Simulation summary

| crystal | symmetry | case | theory | orientation-averaged phonon thermal conductivity at 300 K from r²SCAN Boltzmann transport calculations [W/m-K] | smallest principal value of the lattice thermal conductivity tensor at 300 K from the Boltzmann transport equation with r²SCAN [W/m-K] | r2SCAN Boltzmann-transport lattice thermal conductivity anisotropy (highest/lowest direction) at 300 K | mean relative phonon linewidth at 300 K (dispersion-corrected r2SCAN) [%] | coherence fraction κ_C/(κ_P + κ_C) at 300 K in vdW-corrected r2SCAN [%] |
|---|---|---|---|---|---|---|---|---|
| KAgZnTe2 | Pnma, No. 62 | temperature: 300 | Boltzmann equation in r²SCAN+rVV10 | 0.62 | 0.50 | 1.50 | 6.3 | 22 |